formula; method; result
cubic HoTl(110) grown on cubic RuAl(110); r²SCAN+rVV10; "interfacial work of separation 3.24 J m-2; shortest film–substrate distance 2.72 Å; work function of HoTl minus that of RuAl -0.98 eV"
orthorhombic InGaN2(010) [wurtzite (10-10)] grown on cubic CaO(100); r²SCAN+rVV10; "interfacial work of separation 1.10 J m-2; shortest film–substrate distance 1.99 Å; interface dipole potential step ΔV 2.22 eV"